Simulation summary

H6MnNaRb2 in P-3m1 by BEEF-vdW => unit cell volume 181.3 Å³, number of atoms in the cell 10
CsF4Ti in P4/mmm by r²SCAN+rVV10 => unit cell volume (Z = 1) 103.8 Å³
Hg2La in P6/mmm by PET-OMAD-S (machine-learned potential) (remark: doubtful: it relaxed to a cell whose proportions differ from the given one's by over 8%) => unit cell volume (3 atoms) 75.36 Å³
AuAg5Cl6 in R3 by GFN1-xTB (tight binding) => unit cell volume (hexagonal axes) 998.0 Å³, number of atoms in the cell 36
Ge8MoTi3 in Pm by r2SCAN meta-GGA => unit cell volume 198.5 Å³, number of atoms in the cell 12, volume per atom 16.54 Å³
CuMgO4Zn2 in I-42m by CHGNet 0.3.0 (machine-learned potential) => unit cell volume (Z = 2) 196.6 Å³
C2GeTa3 in P6_3/mmc by r2SCAN meta-GGA => unit cell volume 156.8 Å³, number of atoms in the cell 12, volume per atom 13.07 Å³
AuGdSb in P6_3/mmc by r2SCAN meta-GGA => unit cell volume 300.0 Å³, number of formula units Z 4
ScAlRh2 in P4/mmm by DFT (PBEsol) => unit cell volume 58.28 Å³, number of atoms in the cell 4, volume per atom 14.57 Å³
PbSe2Ta in P6_3/mmc by BEEF-vdW => unit cell volume 202.6 Å³, number of atoms in the cell 8
Al2GeO7Si in Cm by MACE-MPA-0+D3(BJ) (machine-learned potential) => unit cell volume (Z = 2) 233.0 Å³
AlHf4N3 in P6_3/mmc by PET-MAD-S 1.6 (machine-learned potential) => unit cell volume (Z = 2) 217.7 Å³
barium fluoride in P-62m by r2SCAN meta-GGA => unit cell volume 159.8 Å³, number of formula units Z 3
AlGa2In3N6 in Cm by PBEsol+D3 => unit cell volume (24 atoms) 317.7 Å³
O3Sr2Zn in Immm by WC => unit cell volume (Z = 2) 177.4 Å³
NiO6Pr2Pt in P2_1/c by r2SCAN meta-GGA => unit cell volume 245.8 Å³, number of formula units Z 2